DFT results

[SevenNet-0 (machine-learned potential)] ScInO3 [No. 167]: conventional cell volume (hexagonal axes, 30 atoms) = 383.1 Å³, volume per atom = 12.77 Å³
[GGA-PBEsol] Hg2Zn3S4Se [No. 160]: conventional cell volume (hexagonal axes) = 668.0 Å³, number of formula units Z = 3
[GGA-PBEsol] Sr2HfRuO6 [No. 87]: conventional cell volume (20 atoms) = 253.5 Å³
[r2SCAN meta-GGA] Al2CS [No. 122]: conventional cell volume (Z = 4) = 243.4 Å³
[r²SCAN0] Rb3ReO5 [No. 13]: conventional cell volume (36 atoms) = 779.4 Å³
[GGA-PBEsol] NbCo2 [No. 71]: conventional cell volume (6 atoms) = 75.13 Å³
[vdW-DF-C09] BiVC2 [No. 156]: conventional cell volume = 125.4 Å³, number of atoms in the cell = 8
[LAK] TiMo3 [No. 71]: conventional cell volume = 130.8 Å³, number of atoms in the cell = 8, volume per atom = 16.35 Å³
[PET-OMAD-S (machine-learned potential)] ZrGeW2Si2 [Amm2]: conventional cell volume (Z = 2) = 184.9 Å³
[r2SCAN meta-GGA] BaAu2AlSn [No. 129]: conventional cell volume (Z = 2) = 244.2 Å³
[PET-OMat-S (machine-learned potential)] Fe3NiAu4 [No. 10]: conventional cell volume (Z = 1) = 119.6 Å³, volume per atom = 14.95 Å³
[r2SCAN meta-GGA] Zr4GeC2 [No. 63]: conventional cell volume = 458.4 Å³, number of formula units Z = 4, volume per atom = 16.37 Å³